Simulation summary

Crystal & Symmetry & Theory & Remark & Binding energy E$_b$ of the Frohlich hole polaron [meV] & Electron polaron binding energy (Fröhlich model) [meV] \\
\hline
magnesium boronitride (Mg$_3$BN$_3$) & P4/mmm & r2SCAN & By 300 K the gap moves by over half of itself, which is too much for a theory of second order & 206 & 77 \\
Al$_5$P$_3$Se$_3$ & Pmm2 & r2SCAN & - & 44 & 22 \\
rhombohedral perovskite BiAlO$_3$ & - & r2SCAN & - & 227 & 96 \\